DFT results

Within WC, CuAu$_2$ (Cmcm) (remark: doubtful: it includes the strain energy of another functional's geometry) is found to have an energy relative to the I4/mmm ordering of 19.01 meV/atom.
AlZn$_2$Sr$_2$ (Immm) was studied in HSE, where its lowest ω$_{opt}$(Γ) (< 0 if imaginary) equals 80.66 cm⁻¹.
Cu$_2$Mo (Cmcm) (on the lattice of TiCu2) was studied in rev-vdW-DF2, where its electronic DOS in a window of about ±0.4 eV centered on the Fermi energy equals 0.843 states/eV per atom.
Within LDA, Ni$_7$V$_2$ (C2/m) is found to have a calculated VBM–CBM gap of 0.0 eV.
Within HSE, PdFeS$_2$ (P$\bar{6}$m2) (-3% uniaxial strain along [0001], other dimensions held) is found to have a calculated VBM–CBM gap of 0.0 eV.
the tetragonal InGaAs$_2$(112) [zincblende (110)]/cubic AlAs(110) heterojunction was studied in r2SCAN+rVV10 with dielectric-dependent hybrid r2SCAN band edges (remark: not checked against measurements), where its valence band lineup (InGaAs$_2$ measured from AlAs) equals 0.80 eV and its conduction band lineup (InGaAs$_2$ measured from AlAs) equals -0.85 eV.
Within HSE, Mn$_3$Ni$_2$O$_8$ (Pmn2$_1$) is found to have a calculated E$_g$^dir of 3.03 eV.
AuNbB (Cmcm) was studied in r²SCAN, where its bare conduction-electron plasma energy E$_p$ equals 4.89 eV, its lowest bare plasma energy over all polarisations equals 3.53 eV, its energy of the lowest-lying plasmon equals 17.28 eV, its solar energy absorption of an opaque layer equals 41 %, its visible light transmittance of a 10 nm film equals 25 % and its width of the hyperbolic region equals 0.00 eV.